Formula; Space group; Theory; Result
defect chalcopyrite cadmium gallium telluride; -; PBE+D3; unit-cell volume (Z = 2) 455.2 Å³
CsC8; P6/mmm; PBEsol; "unit-cell volume 125.2 Å³; number of formula units Z 1"
6H-ZnS; P63mc; PBEsol; "unit-cell volume 230.4 Å³; number of formula units Z 6"
ScBiTe; P4/nmm; PBEsol; unit-cell volume (Z = 2) 158.2 Å³
tetragonal CuLaSi3; I4mm; LDA; "unit-cell volume (10 atoms) 168.8 Å³; volume per atom 16.88 Å³"
monoclinic Cr2Ti7Ag2O19; C2/m; PBE+U; "unit-cell volume 722.4 Å³; number of formula units Z 2; volume per atom 12.04 Å³"
trigonal ZnTa2N; P-3m1; r²SCAN; unit-cell volume (Z = 2) 110.0 Å³
hexagonal Rh3Ta; P63/mmc; LAK; "unit-cell volume 121.0 Å³; number of atoms in the cell 8; volume per atom 15.13 Å³"